DFT results

Q: What does r2SCAN meta-GGA give for Pd8Sb2P (C2/m)?
A: The absorption cross section per unit volume of a small sphere in water from 400 to 700 nm is 20 μm²/μm³ and the absorption cross section per unit volume of a small sphere in water from 700 to 1350 nm is 5.7 μm²/μm³.

Task: estimate the r2SCAN meta-GGA result for VNi7 (#225).
Answer: absorption cross section per unit volume of a small sphere in water from 400 to 700 nm 10 μm²/μm³ and absorption cross section per unit volume of a small sphere in water from 700 to 1350 nm 2.5 μm²/μm³

Q: What does r2SCAN meta-GGA give for Y6Pt5Au (#65)?
A: The absorption cross section per unit volume of a small sphere in water from 400 to 700 nm is 28 μm²/μm³ and the absorption cross section per unit volume of a small sphere in water from 700 to 1350 nm is 9.2 μm²/μm³.

Q: What does r2SCAN meta-GGA give for ordered Sr0.5Ca0.5Cu2Al (#187)?
A: The absorption cross section per unit volume of a small sphere in water from 400 to 700 nm is 43 μm²/μm³ and the absorption cross section per unit volume of a small sphere in water from 700 to 1350 nm is 4.6 μm²/μm³.

Q: What does r2SCAN meta-GGA give for ScRu6Al5 (#71)?
A: The absorption cross section per unit volume of a small sphere in water from 400 to 700 nm is 23 μm²/μm³ and the absorption cross section per unit volume of a small sphere in water from 700 to 1350 nm is 5.2 μm²/μm³.

Q: What does r2SCAN meta-GGA give for La6AgIn (#139)?
A: The absorption cross section per unit volume of a small sphere in water from 400 to 700 nm is 17 μm²/μm³ and the absorption cross section per unit volume of a small sphere in water from 700 to 1350 nm is 3.4 μm²/μm³.

Task: estimate the r2SCAN meta-GGA result for Ca5ScAg6 (#65).
Answer: absorption cross section per unit volume of a small sphere in water from 400 to 700 nm 46 μm²/μm³ and absorption cross section per unit volume of a small sphere in water from 700 to 1350 nm 8.0 μm²/μm³

Task: estimate the r2SCAN meta-GGA result for LaRu4P4 (#123).
Answer: absorption cross section per unit volume of a small sphere in water from 400 to 700 nm 15 μm²/μm³ and absorption cross section per unit volume of a small sphere in water from 700 to 1350 nm 6.5 μm²/μm³

Q: What does r2SCAN meta-GGA give for Ni2MnIn (#139)?
A: The absorption cross section per unit volume of a small sphere in water from 400 to 700 nm is 21 μm²/μm³ and the absorption cross section per unit volume of a small sphere in water from 700 to 1350 nm is 7.8 μm²/μm³.

Q: What does r2SCAN meta-GGA give for Cr2Ir3Zn (#123)?
A: The absorption cross section per unit volume of a small sphere in water from 400 to 700 nm is 9.6 μm²/μm³ and the absorption cross section per unit volume of a small sphere in water from 700 to 1350 nm is 3.5 μm²/μm³.

Task: estimate the r2SCAN meta-GGA result for Ca3Mg2In (#65).
Answer: absorption cross section per unit volume of a small sphere in water from 400 to 700 nm 28 μm²/μm³ and absorption cross section per unit volume of a small sphere in water from 700 to 1350 nm 9.0 μm²/μm³

Q: What does r2SCAN meta-GGA give for Y2Ir5B4 (#69)?
A: The absorption cross section per unit volume of a small sphere in water from 400 to 700 nm is 13 μm²/μm³ and the absorption cross section per unit volume of a small sphere in water from 700 to 1350 nm is 3.6 μm²/μm³.